Simulation summary

With HSE06 hybrid DFT, we obtain for a (100)-oriented surface of Au4 Ga1 Sb2 Sn1 in I4/mmm (8.4 Å thick) (remark: doubtful: it includes the strain energy of another functional's geometry) a γ$_{surf}$ of 0.3 J m⁻².
With r2SCAN meta-GGA, we obtain for a (113)-oriented surface of orthorhombic Bi$_{4}$Ti$_{3}$O$_{12}$ in Aea2 a γ$_{surf}$ of 0.9 J m⁻².